{"compound": "Hf2RuZn", "space_group": "Fm-3m", "method": "DFT (PBEsol)", "lowest ω_opt(Γ) (< 0 if imaginary) [cm^-1]": 99.03}
{"compound": "monoclinic CoSb2", "space_group": "P2_1/c", "method": "r2SCAN meta-GGA", "Co–Sb nearest-neighbor distance [Å]": 2.50}
{"compound": "triclinic K2VSe2S", "space_group": "P-1", "method": "r2SCAN+rVV10", "V–S nearest-neighbor distance [Å]": 2.22, "V–Se nearest-neighbor distance [Å]": 2.27, "K–S nearest-neighbor distance [Å]": 3.24}
{"compound": "monoclinic Co-Pt compound Co2Pt", "space_group": "Cm", "method": "r2SCAN meta-GGA", "magnetization M [μB/atom]": 1.39}
{"compound": "monoclinic barium gallium arsenide (Ba3Ga2As4)", "space_group": "C2/m", "method": "r2SCAN+rVV10", "K/μ": 1.91, "P-wave velocity VP [km/s]": 3.34, "speed of sound (transverse waves) [km/s]": 1.86, "Debye velocity [km/s]": 2.07, "Debye temperature θD [K]": 200, "minimum lattice thermal conductivity [W m-1 K-1]": 0.42}
{"compound": "tetragonal La-Y-Ga compound LaYGa4", "space_group": "I-4m2", "method": "r2SCAN meta-GGA", "nearest-neighbour Ga–Ga distance [Å]": 2.41, "Y–Ga nearest-neighbor distance [Å]": 3.24, "La–Ga nearest-neighbor distance [Å]": 3.26}
{"compound": "HfSiO4", "space_group": "I41/amd", "system": "F on O's site next to a vacancy of O", "method": "HSE06 hybrid DFT", "total spin moment for q = +3 [μ_B]": 0, "total spin moment for q = +1 [μ_B]": 0, "total spin moment for q = -1 [μ_B]": 0, "total spin moment for q = -2 [μ_B]": 1, "total spin moment for q = -3 [μ_B]": 0}
{"compound": "BaPdBr5", "space_group": "C2/c", "method": "r2SCAN+rVV10", "principal component of the electric field gradient at the barium site [×10²¹ V/m²]": -5.78, "EFG asymmetry parameter η at the Ba site": 0.88, "magnitude of CQ(Ba) [MHz]": 33.0, "highest-frequency Ba NQR line [MHz]": 18.5}
{"compound": "trigonal GeS2", "space_group": "P3_121", "system": "+1.5% biaxial (0001) strain at constant perpendicular cell length", "experiment": "unstrained GeS2 (amorphous): refractive index = 2.1635 (at 532 nm)", "method": "HSE06+BSE", "binding energy Eb of the lowest-energy direct exciton [eV]": 0.396, "first bright exciton energy EX [eV]": 2.637, "n_BSE(589 nm)": 2.799}
{"compound": "tetragonal palladium titanium oxide (PdTiO4)", "space_group": "I4_1md", "system": "H_{i} defect, chemical potentials set by the host's decomposition products", "method": "r2SCAN with HSE06 band edges", "remark": "further charges may be stable", "formation energy (charge +1, Fermi level at VBM) [eV]": -1.17}
{"compound": "rhombohedral bismuth rhenium oxide (BiRe3O12)", "space_group": "R3c", "method": "r2SCAN meta-GGA", "electron occupation of the 2p subshell per oxygen atom": 4.7, "centroid of the occupied O 2p PDOS (E_VBM = 0) [eV]": -2.12}
{"compound": "hexagonal Ba-Rh-Sn compound BaRh2Sn", "space_group": "P6_3/mmc", "method": "OFR2", "density of electronic states g(E) within roughly 0.2 eV on either side of the Fermi level [states/eV per atom]": 0.697}
{"compound": "CuC3N3H4Cl", "space_group": "P-1", "method": "HSE06 hybrid DFT", "calculated smallest direct gap [eV]": 3.84, "calculated band gap including spin-orbit coupling [eV]": 3.76}
{"compound": "monoclinic cerium plutonium bromide (CePuBr6)", "space_group": "C2/m", "method": "r2SCAN+rVV10", "on-site magnetic moment m_Ce [μ_B]": 1.02, "on-site magnetic moment m_Pu [μ_B]": 4.80}
{"compound": "orthorhombic Ca-Zn-Ga compound Ca3Zn3Ga8", "space_group": "Immm", "method": "r2SCAN meta-GGA", "ρλ along the worst axis [×10⁻¹⁶ Ω m²]": 29.2}
{"compound": "rhombohedral ordered Ga0.25Al1.75O3", "space_group": "R-3", "system": "(10-11) face, outermost layer 4 O, subsurface GaAl3, from the bulk band edges", "method": "r2SCAN meta-GGA", "surface ionisation energy [eV]": 7.27}